Computed values

When BaCrO6RuSr in P63mc, No. 186 is calculated with r2SCAN, the unit cell volume (20 atoms) is 256.6 Å³.
When Y2TeH4 in R-3m is calculated with r2SCAN, the unit cell volume (hexagonal axes, 21 atoms) is 290.6 Å³.
When double perovskite Ca2MgO6Os is calculated with r2SCAN, the unit cell volume (20 atoms) is 228.8 Å³.
We ran r2SCAN+rVV10 on BaMgZr2Se6 in P-31m and found that its unit cell volume (Z = 1) is 298.1 Å³ and its volume per atom is 29.81 Å³.
We ran r2SCAN+D3(BJ)-ATM on Hf3PtS4Te4 in P2/m, No. 10 and found that its unit cell volume (12 atoms) is 323.7 Å³.
We ran r2SCAN on Ge7Hf6Pt7Y in R3, No. 146 and found that its unit cell volume (hexagonal axes) is 1238 Å³, its number of formula units Z is 3 and its volume per atom is 19.65 Å³.
We ran r2SCAN on Fe14Ta9W3 in R3m, No. 160 and found that its unit cell volume (hexagonal axes) is 1094 Å³ and its number of atoms in the cell is 78.
When AlO3Sc in R3c, No. 161 is calculated with SevenNet-0 (machine-learned potential), the unit cell volume (hexagonal axes) is 301.8 Å³, the number of formula units Z is 6 and the volume per atom is 10.06 Å³.
When ordered Si0.1Ge0.9 in Imm2, No. 44 is calculated with GFN1-xTB (tight binding), the unit cell volume (20 atoms) is 482.4 Å³.
We ran SCAN on Zr3Cu2AuAl3 in P-62m and found that its unit cell volume (9 atoms) is 152.6 Å³.
We ran SevenNet-0 (machine-learned potential) on Nb2O6Sn in P-3m1, No. 164 and found that its unit cell volume is 107.2 Å³, its number of formula units Z is 1 and its volume per atom is 11.91 Å³.
When GaGeO6Si in P2, No. 3 is calculated with MACE-MPA-0 (machine-learned potential), the unit cell volume is 149.9 Å³ and the number of formula units Z is 1.
When CdCs2Se3SnTe in Cm, No. 8 is calculated with HSE06, the unit cell volume (Z = 2) is 581.8 Å³ and the volume per atom is 36.36 Å³.
We ran sX-LDA on 4H-SnS2 in P63mc and found that its unit cell volume (Z = 2) is 134.2 Å³.
When ScFe4P2 in P42/mnm is calculated with PBE, the unit cell volume (14 atoms) is 170.4 Å³.
When Ba2Cu2OS3 in Fmmm, No. 69 is calculated with r2SCAN, the unit cell volume (32 atoms) is 710.8 Å³.